TPSS gives BeS (space group P42/mnm) (+1% uniaxial strain along [001]) a calculated direct band gap of 4.168 eV.
HSEsol gives SrLu2O4 (space group Fd-3m) a calculated direct band gap of 5.064 eV.
r2SCAN+D4 gives CaCdOS (space group P63mc) (keeping the CaCdOSe lattice) a calculated direct band gap of 2.099 eV.
PBEsol predicts that Ba2Si3O8 (space group P21) (+1.5% biaxial strain in the (001) plane, other dimensions held) has a calculated direct band gap of 4.514 eV.
HSE06 gives Si3Ge7 (space group R3m) a calculated direct band gap of 1.141 eV.
sX-LDA predicts that HgS (space group P42/mnm) has a calculated direct band gap of 0.332 eV. When HgS (P3121) is measured, the band gap is 2.0 eV (red form).
r2SCAN predicts that Cd4MgTe5 (space group Imm2) has a calculated direct band gap of 1.477 eV.
DSH gives NaLi2Rh3S6 (space group R-3) a calculated direct band gap of 2.494 eV.
LDA predicts that CI4 (space group I-42m) (uniaxial strain ε = +0.8% along [110]) has a calculated direct band gap of 0.534 eV.
SCAN0 predicts that BeZnSi2Bi4 (space group I-4) has a calculated direct band gap of 0.756 eV.
HSE06 predicts that Ga4C2SSe (space group I-4) has a calculated direct band gap of 2.251 eV.
LDA gives Cs2Li2Cd2Se3S (space group C2) a calculated direct band gap of 1.597 eV.
GW (G0W0 from r2SCAN) predicts that CuAu-type CuGaS2 has a calculated direct band gap of 1.326 eV. Experimentally, CuGaS2 (I-42d) has a band gap of 2.33 eV.
r2SCAN+rVV10 predicts that HfZrS2Se2 (space group Cm) (uniaxial strain ε = +3% along [010]) has a calculated direct band gap of 1.045 eV.
PBEsol gives Ca2Cu4SeS3 (space group Cm) a calculated direct band gap of 1.010 eV.
HSE06 predicts that Al4SbAsBi2 (space group I-4) has a calculated direct band gap of 1.124 eV and a mh* (harmonic average over directions) of 0.172 mₑ.